| compound | symmetry | functional | remark | result |
|---|---|---|---|---|
| Ho3In | Pm-3m | r²SCAN | 4f moments left out | net moment 1.45 μB/formula unit |
| Tl2GaGe2Si2BO12 | I41 | r²SCAN | - | magnetic moment 0.00 μB per formula unit |
| Ag6S5 | P1 | r²SCAN | - | total magnetic moment 0.00 μB/formula unit |
| TlEuS2 | R-3m | r²SCAN | - | total spin moment per formula unit 0.00 μB |
| CaCrZr2N4 | Cmcm | r²SCAN | - | total magnetic moment 0.00 μB per formula unit |
| NiCuB | Fdd2 | GGA-PBE | - | magnetic moment per formula unit 0.00 μB |
| Ca3RuCu2 | P21/m | r²SCAN | - | magnetic moment 0.02 μB per formula unit |
| Cr2AgC | P-6m2 | r²SCAN | - | magnetic moment 0.00 μB per formula unit |
| MnFePtCo | P4mm | GGA-PBE | another spin order may be lower | total magnetic moment 8.75 μB per formula unit |
| Mg2YFe2 | I4/mmm | r2SCAN+SOC | another spin order may be lower | net moment per formula unit 4.10 μB |
| Mg3Rh4As | Im-3m | r²SCAN | - | magnetic moment per formula unit 0.00 μB |
| Rb3Ti4F16 | P-4m2 | r²SCAN | the magnetic order is undecided | net moment 3.00 μB/formula unit |
| PbAl2Sb2O7 | R32 | r²SCAN | - | magnetic moment per formula unit 0.00 μB |
| LuSc2Pt3 | Cmmm | r²SCAN | - | total magnetization per formula unit 0.00 μB |
| CrMnRh4Al2 | P4/mmm | HSE | other calculations of this phase find no net moment | total magnetic moment 7.54 μB/formula unit |
| RbKNb2O6 | R3m | r2SCANh | - | magnetic moment per formula unit 0.00 μB |
| CoNiV2Sb4 | P312 | GGA-PBEsol | doubtful: it relaxed to a cell whose proportions differ from the given one's by over 8%; another spin order may be lower | magnetic moment per formula unit 0.60 μB |
| Au2Ni2V2O11 | C2/m | PBE+U | another spin order may be lower | total magnetization per formula unit 2.02 μB |
| BaTc3N6 | P-62m | r²SCAN | - | magnetic moment 0.00 μB per formula unit |
| Pd4GeAs | Pnma | r²SCAN | - | total magnetic moment per formula unit 0.00 μB |
| NaVS2 | P-3m1 | GGA-PBEsol | another spin order may be lower | total magnetic moment 2.00 μB per formula unit |
| YRhSe3 | Cmcm | r²SCAN | - | magnetic moment per formula unit 0.00 μB |
| VPtSSe3 | Cm | rVV10 | another spin order may be lower | net magnetic moment 0.97 μB/formula unit |
| YCo5 | P6/mmm | GGA-PBE | - | total magnetic moment per formula unit 6.94 μB |